DFT results

## KNa₃TiO₄ in P-1
r2SCAN results
mean atoms-in-molecules (AIM) basin volume for K: 21.3 Å³
mean atoms-in-molecules (AIM) basin volume for Na: 9.1 Å³
mean atoms-in-molecules (AIM) basin volume for Ti: 8.5 Å³
mean atoms-in-molecules (AIM) basin volume for O: 21.0 Å³